Computed values

r2SCAN predicts that β-magnesium pyrophosphate (space group C2/m) has a 44 component of the elastic stiffness tensor in Voigt notation of 110 GPa, a 55 component of the elastic stiffness tensor in Voigt notation of 76.0 GPa, a 66 component of the elastic stiffness tensor in Voigt notation of 40.5 GPa, a 15 component of the elastic stiffness tensor in Voigt notation of 14.5 GPa, a 25 component of the elastic stiffness tensor in Voigt notation of 13.2 GPa and a 35 component of the elastic stiffness tensor in Voigt notation of 12.2 GPa.

r²SCAN+U gives orthorhombic MgNiRhO4 (space group Imma) a 44 component of the elastic stiffness tensor in Voigt notation of 73.8 GPa, a 55 component of the elastic stiffness tensor in Voigt notation of 75.0 GPa and a 66 component of the elastic stiffness tensor in Voigt notation of 33.4 GPa.

r²SCAN+rVV10 predicts that monoclinic SrSnS2 (space group P21/c) has a 11 component of the elastic stiffness tensor in Voigt notation of 98.0 GPa, a 12 component of the elastic stiffness tensor in Voigt notation of 12.1 GPa, a 13 component of the elastic stiffness tensor in Voigt notation of 18.1 GPa, a 22 component of the elastic stiffness tensor in Voigt notation of 69.3 GPa, a 23 component of the elastic stiffness tensor in Voigt notation of 15.3 GPa and a 33 component of the elastic stiffness tensor in Voigt notation of 98.7 GPa.

r2SCAN predicts that monoclinic SrZrSi2O7 (space group C2) has a 46 component of the elastic stiffness tensor in Voigt notation of 24.0 GPa.

r2SCAN predicts that orthorhombic Ca2YS3 (space group Immm) has a 44 component of the elastic stiffness tensor in Voigt notation of 38.5 GPa, a 55 component of the elastic stiffness tensor in Voigt notation of 75.3 GPa and a 66 component of the elastic stiffness tensor in Voigt notation of 38.5 GPa.

r²SCAN+rVV10 predicts that C14H15NO2 (space group P-1) has a 11 component of the elastic stiffness tensor in Voigt notation of 20.6 GPa, a 12 component of the elastic stiffness tensor in Voigt notation of 4.8 GPa, a 13 component of the elastic stiffness tensor in Voigt notation of 6.5 GPa, a 22 component of the elastic stiffness tensor in Voigt notation of 30.5 GPa, a 23 component of the elastic stiffness tensor in Voigt notation of 5.9 GPa and a 33 component of the elastic stiffness tensor in Voigt notation of 34.0 GPa.

r²SCAN+U+rVV10 gives monoclinic CoC4O4·4H2O (space group C2/c) a 44 component of the elastic stiffness tensor in Voigt notation of 2.0 GPa, a 55 component of the elastic stiffness tensor in Voigt notation of 8.9 GPa, a 66 component of the elastic stiffness tensor in Voigt notation of 34.2 GPa, a 15 component of the elastic stiffness tensor in Voigt notation of 5.9 GPa, a 25 component of the elastic stiffness tensor in Voigt notation of 3.4 GPa and a 35 component of the elastic stiffness tensor in Voigt notation of 0.4 GPa.

r²SCAN+rVV10 gives monoclinic Ga2Te2S (space group Cc) a 11 component of the elastic stiffness tensor in Voigt notation of 50.9 GPa, a 12 component of the elastic stiffness tensor in Voigt notation of 20.5 GPa, a 13 component of the elastic stiffness tensor in Voigt notation of 7.4 GPa, a 22 component of the elastic stiffness tensor in Voigt notation of 67.4 GPa, a 23 component of the elastic stiffness tensor in Voigt notation of 12.7 GPa and a 33 component of the elastic stiffness tensor in Voigt notation of 77.7 GPa.